Calculated properties

zinc-blende GaAs, diffusion of Ga-site B via Ga vacancies, 3- charge state by RPA+ on HSE06's orbitals (remark: this method missed its lab check) -> energy barrier for migration in three dimensions 2.97 eV